1. W2Re2Se7Te (Pm): r²SCAN+D3(BJ) unit cell volume 251.1 Å³, number of atoms in the cell 12, volume per atom 20.93 Å³
2. trigonal MgCu7S5Se3 (P3m1, no. 156): PET-MAD-S 1.6 (machine-learned potential) unit cell volume (16 atoms) 301.8 Å³
3. Ca2VO3 (P-3m1): r²SCAN+U unit cell volume (Z = 1) 73.74 Å³
4. trigonal YMn2O6 (P-31m, no. 162): DFT (r2SCAN) unit cell volume (9 atoms) 100.5 Å³